Calculated properties

When tetragonal CuNiPt6 [No. 139] is calculated with MACE-MPA-0 (machine-learned potential), the polycrystalline shear modulus in the Voigt-Reuss-Hill approximation is 70.28 GPa, the VRH-averaged elastic modulus E is 191.4 GPa, the elastic stiffness c11 is 299.1 GPa, the elastic stiffness c12 is 207.8 GPa, the elastic stiffness c13 is 198.4 GPa and the elastic stiffness c33 is 278.6 GPa.

When monoclinic RhAlI6 [No. 5] is calculated with SevenNet-0+D3(BJ) (machine-learned potential), the polycrystalline shear modulus in the Voigt-Reuss-Hill approximation is 9.30 GPa, the VRH-averaged elastic modulus E is 23.88 GPa and the Poisson's ratio (Voigt–Reuss–Hill average) is 0.284.

We ran PET-OMat-S (machine-learned potential) on rhombohedral LaMnP2 [No. 166] and found that its polycrystalline shear modulus in the Voigt-Reuss-Hill approximation is 42.60 GPa, its VRH-averaged elastic modulus E is 114.5 GPa, its elastic stiffness c11 is 178.0 GPa, its elastic stiffness c12 is 77.99 GPa, its elastic stiffness c13 is 94.71 GPa and its elastic stiffness c33 is 220.1 GPa.

When tetragonal ordered GeTe0.5Se0.5 [No. 123] is calculated with r2SCAN+rVV10, the polycrystalline shear modulus in the Voigt-Reuss-Hill approximation is 48.63 GPa, the VRH-averaged elastic modulus E is 114.4 GPa and the Poisson's ratio (Voigt–Reuss–Hill average) is 0.176.

When monoclinic Rh6Cu3AlIn2 [No. 12] is calculated with PET-OMat-S (machine-learned potential), the polycrystalline shear modulus in the Voigt-Reuss-Hill approximation is 59.93 GPa, the VRH-averaged elastic modulus E is 160.9 GPa, the Poisson's ratio (Voigt–Reuss–Hill average) is 0.343, the longitudinal sound velocity vl (polycrystalline) is 4.966 km/s, the polycrystalline transverse sound velocity is 2.428 km/s and the ΘD (elastic) is 333.0 K.

We ran GGA-PBEsol on orthorhombic Cs4Cu2SbBi [No. 38] and found that its polycrystalline shear modulus in the Voigt-Reuss-Hill approximation is 4.83 GPa, its VRH-averaged elastic modulus E is 12.95 GPa and its Poisson's ratio (Voigt–Reuss–Hill average) is 0.340.

When tetragonal HfIr [No. 123] is calculated with MACE-MPA-0 (machine-learned potential), the polycrystalline shear modulus in the Voigt-Reuss-Hill approximation is 39.74 GPa, the VRH-averaged elastic modulus E is 110.9 GPa, the elastic stiffness c11 is 183.6 GPa, the elastic stiffness c12 is 152.4 GPa, the elastic stiffness c13 is 183.9 GPa and the elastic stiffness c33 is 284.0 GPa.

We ran PET-OMAD-S (machine-learned potential) on orthorhombic gallium niobate [No. 30] and found that its polycrystalline shear modulus in the Voigt-Reuss-Hill approximation is 64.58 GPa, its VRH-averaged elastic modulus E is 173.0 GPa, its Poisson's ratio (Voigt–Reuss–Hill average) is 0.340, its longitudinal sound velocity vl (polycrystalline) is 6.713 km/s, its polycrystalline transverse sound velocity is 3.309 km/s and its ΘD (elastic) is 502.9 K.

When tetragonal Ag6HgGa [No. 123] is calculated with PET-MAD-S 1.6 (machine-learned potential), the polycrystalline shear modulus in the Voigt-Reuss-Hill approximation is 21.65 GPa, the VRH-averaged elastic modulus E is 59.62 GPa, the elastic stiffness c11 is 96.58 GPa, the elastic stiffness c12 is 72.58 GPa, the elastic stiffness c13 is 73.04 GPa and the elastic stiffness c33 is 97.66 GPa.

When tetragonal Mg2Co2Ge [No. 127] is calculated with r²SCAN (remark: doubtful), the polycrystalline shear modulus in the Voigt-Reuss-Hill approximation is 54.76 GPa, the VRH-averaged elastic modulus E is 140.4 GPa, the elastic stiffness c11 is 199.1 GPa, the elastic stiffness c12 is 123.1 GPa, the elastic stiffness c13 is 46.32 GPa and the elastic stiffness c33 is 164.6 GPa.

When tetragonal Al3PAs2 [No. 119] is calculated with SevenNet-0+D3(BJ) (machine-learned potential), the polycrystalline shear modulus in the Voigt-Reuss-Hill approximation is 32.98 GPa, the VRH-averaged elastic modulus E is 87.30 GPa, the elastic stiffness c11 is 131.9 GPa, the elastic stiffness c12 is 46.33 GPa, the elastic stiffness c13 is 67.59 GPa and the elastic stiffness c33 is 114.9 GPa.

We ran PET-OMat-S (machine-learned potential) on tetragonal K2ZnCl2Br2 [No. 139] and found that its polycrystalline shear modulus in the Voigt-Reuss-Hill approximation is 7.74 GPa, its VRH-averaged elastic modulus E is 20.26 GPa, its elastic stiffness c11 is 30.63 GPa, its elastic stiffness c12 is 9.44 GPa, its elastic stiffness c13 is 12.09 GPa and its elastic stiffness c33 is 31.18 GPa.

When monoclinic Li2BaSrP2 [No. 12] is calculated with r²SCAN, the polycrystalline shear modulus in the Voigt-Reuss-Hill approximation is 34.65 GPa, the VRH-averaged elastic modulus E is 82.52 GPa, the Poisson's ratio (Voigt–Reuss–Hill average) is 0.191, the longitudinal sound velocity vl (polycrystalline) is 5.114 km/s, the polycrystalline transverse sound velocity is 3.162 km/s and the ΘD (elastic) is 359.8 K.

When tetragonal MgAl8 [No. 139] is calculated with PET-OMat-S (machine-learned potential), the polycrystalline shear modulus in the Voigt-Reuss-Hill approximation is 21.79 GPa, the VRH-averaged elastic modulus E is 59.26 GPa, the elastic stiffness c11 is 100.3 GPa, the elastic stiffness c12 is 57.43 GPa, the elastic stiffness c13 is 54.83 GPa and the elastic stiffness c33 is 98.72 GPa.

When tetragonal Hg4SSe2Te [No. 121] is calculated with PET-MAD-S 1.6+D3(BJ) (machine-learned potential), the polycrystalline shear modulus in the Voigt-Reuss-Hill approximation is 12.09 GPa, the VRH-averaged elastic modulus E is 33.51 GPa, the elastic stiffness c11 is 56.72 GPa, the elastic stiffness c12 is 44.40 GPa, the elastic stiffness c13 is 44.82 GPa and the elastic stiffness c33 is 56.76 GPa.

We ran PET-OMat-S (machine-learned potential) on tetragonal HfPdCu [No. 107] and found that its polycrystalline shear modulus in the Voigt-Reuss-Hill approximation is 57.15 GPa, its VRH-averaged elastic modulus E is 151.9 GPa, its elastic stiffness c11 is 185.9 GPa, its elastic stiffness c12 is 138.0 GPa, its elastic stiffness c13 is 103.2 GPa and its elastic stiffness c33 is 276.5 GPa.